Calculated properties

Q: What does r²SCAN+rVV10 give for tetragonal CdIn2Se4 (space group #121)?
A: The cell volume (Z = 2) is 397.5 Å³.

Q: What does r2SCAN give for orthorhombic Zn4SSeTe2 (space group #25)?
A: The cell volume is 165.0 Å³ and the number of formula units Z is 1.

Q: What does r2SCAN give for hexagonal KBaPdH3 (space group #194)?
A: The cell volume is 222.1 Å³, the number of formula units Z is 2 and the volume per atom is 18.51 Å³.

Q: What does MACE-MPA-0 (machine-learned potential) give for rhombohedral MgPbO3 (space group #161)?
A: The cell volume (hexagonal axes, 30 atoms) is 375.0 Å³.

Q: What does PBE give for hexagonal diamond Si?
A: The cell volume (4 atoms) is 82.01 Å³.

Q: What does GFN1-xTB (tight binding) give for Pt (space group Fm-3m)?
A: The cell volume is 69.14 Å³ and the number of atoms in the cell is 4.

Task: estimate the r2SCAN result for rhombohedral Au2CuIn2Sn (space group #160).
Answer: cell volume (hexagonal axes, Z = 3) 394.8 Å³

Task: estimate the r2SCAN result for CaPt2Al2 (space group I4/mmm).
Answer: cell volume (Z = 2) 187.1 Å³ and volume per atom 18.71 Å³